First-principles data

BaRu₂Ga₉ (space group P6/mmm) by r2SCAN → Im ε_inter at ħω = 0.5 eV 33, Im ε_inter at ħω = 0.75 eV 16, Im ε_inter at ħω = 1 eV 19, Im ε_inter at ħω = 1.25 eV 16, Im ε_inter at ħω = 1.5 eV 22, Im ε_inter at ħω = 2 eV 27